First-principles data

Q: What does rigid-ion Morse (force field) give for Ba2ZrSnO6 (space group Fm-3m)?
A: The volume of the conventional unit cell is 575.8 Å³ and the number of atoms in the cell is 40.

Task: estimate the LDA result for GaSb (space group No. 129).
Answer: volume of the conventional unit cell (4 atoms) 90.06 Å³

Q: What does LDA give for HfTi3 (space group P-6m2)?
A: The volume of the conventional unit cell is 69.39 Å³ and the number of formula units Z is 1.

Q: What does BLYP give for Cu2ScAlSe4 (space group I-42m)?
A: The volume of the conventional unit cell (Z = 2) is 396.8 Å³.